[DFT-r2SCAN] La6CN2 (space group C2/m): site-averaged C spin moment ms in atom-centred spheres = 0.03 μB